## SnAg2Cs2S4 [P42/mcm, tetragonal]
r²SCAN+rVV10 results
5p orbital population per Sn atom (occupied states): 2.1
3p orbital population per S atom (occupied states): 4.9
centre of gravity of the occupied S 3p states with respect to the top of the valence band: -2.29 eV

## R-3c AlF3(01-12) on Fm-3m TaN(100)
r²SCAN+rVV10 results
remark: this method missed its lab check
bulk static dielectric constant of the film material along the film normal: 4.84
surface-normal component of the film material's bulk electronic dielectric tensor: 1.98

## Ga2Fe6B [P-62m, hexagonal]
GGA-PBEsol results
incompressibility: 163 GPa

## Co3YO6 [C2/m, monoclinic]
r²SCAN+U results
average second-order on-site IFC of Y atoms: 185 N/m
average second-order on-site IFC of Co atoms: 519 N/m
average second-order on-site IFC of O atoms: 269 N/m

## SnSr3O5 [I4/mcm, tetragonal], (100) surface
band alignment in G0W0 (on r²SCAN's bands) results
remark: a learned potential puts a cut that couldn't be used 0.15 J/m² lower; the crystal distorts in a learned potential
G0W0 ionization potential of the most stable surface: 3.20 eV
E_vac − E_CBM (G0W0, most stable face): -0.25 eV

## CdCl2-type cobalt(II) chloride
r²SCAN results
formation enthalpy: -1.0 eV per atom
lab value: formation enthalpy -77.8 kcal/mol (298 K)

## AlNbZr2 [Cmcm, orthorhombic]
r²SCAN results
C44: 28.8 GPa
C55: 55.3 GPa
C66: 33.8 GPa

## ordered NaIn0.75Al0.25Se2 [R-3m, rhombohedral]
r²SCAN results
mean Bader charge on sodium atoms: 0.86 e
mean Bader charge on indium atoms: 1.28 e
mean Bader charge on aluminum atoms: 2.19 e
mean Bader charge on selenium atoms: -1.18 e